Simulation summary

When MgCu2SiS4 [I-42m] is calculated with PET-OMat-S (machine-learned potential), the unit cell volume is 302.9 Å³, the number of formula units Z is 2 and the volume per atom is 18.93 Å³.

We ran r²SCAN on cubic Mg3P2 and found that its unit cell volume (80 atoms) is 1733 Å³ and its volume per atom is 21.66 Å³.

We ran r²SCAN on orthorhombic Li2SnSSe2 [No. 44] and found that its unit cell volume is 291.5 Å³, its number of atoms in the cell is 12 and its volume per atom is 24.30 Å³.

We ran PET-OMat-S (machine-learned potential) on A15 Mo3Al [Pm-3n] and found that its unit cell volume is 122.0 Å³ and its number of formula units Z is 2.

When monoclinic RuPt5 [No. 12] is calculated with HSE06, the unit cell volume (Z = 2) is 177.6 Å³.

When In3Se4 [Fd-3m] is calculated with rMS-RPBEl, the unit cell volume (Z = 8) is 1597 Å³.

When rhombohedral TiW7Si13N28 [No. 146] is calculated with r²SCAN, the unit cell volume (hexagonal axes, 147 atoms) is 1571 Å³.

We ran r2SCAN+rVV10 on hexagonal Zr5Te6 [No. 194] and found that its unit cell volume is 565.4 Å³, its number of atoms in the cell is 22 and its volume per atom is 25.70 Å³.

We ran r²SCAN on monoclinic Ni3AgSn2Sb [No. 8] and found that its unit cell volume (Z = 2) is 241.8 Å³.

When triclinic C4H20B4Cl2N2O6 [No. 2] is calculated with r2SCAN+D3(BJ), the unit cell volume is 352.6 Å³ and the number of atoms in the cell is 38.

We ran AM05 on Sc2Y2GaN5 [R-3m] and found that its unit cell volume (hexagonal axes, Z = 3) is 361.4 Å³.

We ran HSE06 on tetragonal Zr2NiAl8 [No. 123] and found that its unit cell volume (Z = 1) is 180.7 Å³.

When tetragonal Mn3CTe [No. 115] is calculated with r²SCAN, the unit cell volume (5 atoms) is 77.70 Å³.

When orthorhombic ScTiN [No. 62] is calculated with PBEsol, the unit cell volume (Z = 4) is 167.3 Å³ and the volume per atom is 13.94 Å³.

When monoclinic Li4Sr4Sb3As [No. 6] is calculated with r2SCAN+rVV10, the unit cell volume is 313.8 Å³ and the number of formula units Z is 1.

We ran r2SCAN+D3(BJ) on orthorhombic OsOCl2 [No. 71] and found that its unit cell volume (Z = 2) is 147.3 Å³.